Computed values

r²SCAN+U run on RbTl2NpF8 [I-4m2] finished: electrons per atom (filled shells, Np 6d) = 1.3, band centre from the valence band top (filled shells, Np 6d) = -4.14 eV, electrons per atom (filled shells, Np 5f) = 3.3, band centre from the valence band top (filled shells, Np 5f) = -1.75 eV, electrons per atom (filled shells, F 2p) = 5.5, band centre from the valence band top (filled shells, F 2p) = -2.89 eV
DFT-r2SCAN run on SrPdBi2 [P21/m], non-spin-polarized finished: volume = 28.8 Å³/atom